First-principles data

LaCuPdIn intermetallic (#160) | DFT-PBEsol | density of states within about 0.2 eV of the Fermi level: 0.729 states/eV per atom | mean Fermi velocity: 4.380 10⁵ m/s | shear modulus (Hill average): 28.87 GPa | Young's modulus (Hill average): 76.49 GPa | elastic constant C11: 133.1 GPa | elastic constant C12: 73.69 GPa
vaesite (nickel disulphide) | DFT-HSE06 | isotropic shear modulus: 66.8 GPa | isotropic Young's modulus: 160 GPa | isotropic Poisson's ratio: 0.197 | elastic constant C11: 178 GPa | elastic constant C12: 42.9 GPa | elastic constant C13: 42.9 GPa
Ca2AuGa3 intermetallic (#69) | DFT-r2SCAN | width of hyperbolic range: 0.00 eV | mean interband ε2 from 800 to 2500 nm: 21
zinc scandium niobium nitride (ZnScNb2N5) (#156) | DFT-r2SCAN | net magnetic moment: 0.0 μB/atom